C11H15N5O6 (#4) by r²SCAN+rVV10 -> hole effective mass along the a axis 4.6 m_e, m_h* (∥ b) 12 m_e
MoRu4Co3 (Cmm2) by r2SCAN meta-GGA -> theoretical band gap 0.0 eV